Calculated properties

hexagonal RbScO₂ (rubidium scandium oxide) (P6₃/mmc) was studied in r2SCAN, averaged at 300 K, over all directions, where its average effective mass of holes equals 3.14 m0.